Sr₁₆CuCr₇Sb₈O₄₈ (I4/m) | r²SCAN+U | cell volume: 1958 Å³ | number of atoms in the cell: 160
Ba₃Zn₂Sb₂Te₂ (R3̄m) | r²SCAN+rVV10 | unit cell volume (hexagonal axes): 938.5 Å³ | number of formula units Z: 3